DFT results

Crystal; Symmetry; Functional; Remark; Net magnetic moment [μB/formula unit]
Co3CrNb2; R-3m; r²SCAN; -; 0.00
NiSr3As2S2; Cmcm; r²SCAN; -; 0.00
FeGe3; P-1; r²SCAN; -; 0.00
C2H8Cl2CuN4; C2/c; r²SCAN+rVV10; -; 0.00
Bi2Te3; C2/m; r²SCAN+rVV10; -; 0.00
Mn5B2Ga; I4/mcm; r²SCAN; -; 9.19
IrLi4O4; I4/m; GGA-PBEsol; "not the ground state; doubtful: two programs disagree under PBEsol"; 3.00
VSnPtSe6; Cm; rVV10; another spin order may be lower; 1.33
GdH2Cl; R-3m; r²SCAN+rVV10; -; 0.00
HoPd5Si; P4/mmm; r²SCAN; 4f moments left out; 0.00
AuMn; R-3m; GGA-PBEsol; not the ground state; 3.95
TlAuS2; P4212; HSE; -; 0.00
Ga5Mg2; I4/mmm; r²SCAN; -; 0.00
Sr2YCu2CoO7; Ima2; r²SCAN+U; -; 0.00
OsTlO3; P1; r²SCAN; -; 0.00
Ga2MnS3O; P1; GGA-PBEsol; another spin order may be lower; 5.00
AgBiCdSe3; Cmcm; r²SCAN; -; 0.00
Cs2LaLuS4; P-3m1; r²SCAN+rVV10; -; 0.00
In2MnCr3; P4mm; r²SCAN; doubtful; 0.42
NaSbS2; Cc; r²SCAN; -; 0.00
Cs2Rb3Sc5O10; C2/m; r²SCAN+rVV10; -; 0.00
ScSbTe; P4/nmm; r²SCAN; -; 0.00
Sr2SnSe3; Pnma; r²SCAN+rVV10; -; 0.00
NiFe; P6_3/mmc; r²SCAN; -; 3.53